crystal & space group & method & result \\
\hline
monoclinic Sc2YN3 & P2_1/m & MACE-MPA-0 (machine-learned potential) & cell volume 152.0 Å³; number of formula units Z 2 \\
tetragonal PtPdCo & I4mm & EAM (force field) & cell volume (Z = 2) 81.44 Å³ \\
SnSi7 & P-4m2 & DFT (LDA) & cell volume 168.9 Å³; number of formula units Z 1; volume per atom 21.12 Å³ \\
bixbyite yttrium sesquioxide & - & DFT (r2SCAN) & cell volume (80 atoms) 1195 Å³; volume per atom 14.94 Å³ \\
CdSiCl6 & R3 & rev-vdW-DF2 & cell volume (hexagonal axes, Z = 3) 585.1 Å³ \\
trigonal Ge2As2Te5 & P-3m1 & rev-vdW-DF2 & cell volume 248.7 Å³; number of atoms in the cell 9; volume per atom 27.63 Å³ \\
monoclinic Fe3TlTe3 & P2_1/m & DFT (r2SCAN) & cell volume 341.5 Å³; number of atoms in the cell 14; volume per atom 24.39 Å³ \\
monoclinic HgCH3Cl & P2_1/m & r2SCAN+D4 & cell volume (Z = 2) 195.5 Å³ \\
cubic Zn4Se3S & Pm-3m & DFT-PBE & cell volume (8 atoms) 149.0 Å³ \\
monoclinic strontium magnesium tetrafluoride & P2_1 & r2SCAN0 & cell volume 936.0 Å³; number of formula units Z 12; volume per atom 13.00 Å³ \\
tetragonal ZnBa2 & I4/mmm & r2SCAN+rVV10 & cell volume (Z = 2) 254.2 Å³ \\
tetragonal ZnRuSr2O6 & I4/m & hybrid DFT (HSE06) & cell volume (Z = 2) 243.8 Å³; volume per atom 12.19 Å³ \\
rhombohedral Ga5PbP4 & R3m & GFN1-xTB (tight binding) & cell volume (hexagonal axes, 30 atoms) 752.2 Å³ \\
BaCr2Te4 & P-1 & DFT (r2SCAN) & cell volume 459.1 Å³; number of formula units Z 2 \\
tetragonal MoCs2Cl4IBr & I4mm & MACE-MPA-0 (machine-learned potential) & cell volume (18 atoms) 684.9 Å³ \\
tetragonal La2SbTe & P4/mmm & r2SCAN+rVV10 & cell volume (Z = 1) 136.8 Å³ \\
tetragonal MnRbAs & P4/nmm & hybrid DFT (HSE06) & cell volume 166.3 Å³; number of formula units Z 2; volume per atom 27.71 Å³ \\
orthorhombic InAuTi & Cmcm & DFT (r2SCAN) & cell volume 221.3 Å³; number of formula units Z 4 \\
cubic strontium dichloride & - & DFT-PBEsol & cell volume 331.0 Å³; number of formula units Z 4; volume per atom 27.58 Å³ \\
antiperovskite rubidium auride oxide & - & DFT (r2SCAN) & cell volume (Z = 1) 166.9 Å³ \\
monoclinic Hg3Bi2S2Cl8 & C2/m & BEEF-vdW & cell volume (Z = 2) 880.8 Å³ \\
tetragonal Ag8Ni & I4/mmm & WC & cell volume 291.0 Å³; number of atoms in the cell 18; volume per atom 16.17 Å³ \\
triclinic In3Mn3F11 & P1 & r2SCAN+U & cell volume (17 atoms) 254.0 Å³ \\
MnCoNiTl & F-43m & DFT-PBEsol & cell volume (16 atoms) 216.8 Å³; volume per atom 13.55 Å³ \\
trigonal SnKAs & P3m1 & vdW-DF & cell volume 103.8 Å³; number of formula units Z 1 \\
monoclinic SbAlO3 & Cm & OFR2 & cell volume (Z = 2) 118.1 Å³; volume per atom 11.81 Å³ \\
tetragonal SnAlAgS4 & I-4 & PET-OMat-S+D3(BJ) (machine-learned potential) & cell volume (14 atoms) 324.3 Å³ \\
tetragonal HgZnNi2Pt8 & I4/mmm & hybrid DFT (HSE06) & cell volume 356.4 Å³; number of formula units Z 2; volume per atom 14.85 Å³ \\
tetragonal RuNb5 & P4/mmm & mBEEF & cell volume (6 atoms) 100.8 Å³ \\
cubic AlLiAuSc & F-43m & BEEF-vdW & cell volume 269.0 Å³; number of formula units Z 4; volume per atom 16.82 Å³ \\
cubic NbCs3Po4 & I-43m & MS0 & cell volume 833.7 Å³; number of formula units Z 2 \\
tetragonal Ni4SiB & P4/nbm & DFT (r2SCAN) & cell volume (Z = 2) 117.1 Å³ \\